Crystal & Space group & Method & Cell volume V (hexagonal axes) [Å³] & Number of formula units Z & Volume per atom [Å³] \\
\hline
In3AlN4 & R3m, #160 & GGA-PBEsol & 341.0 & 3 & 14.21 \\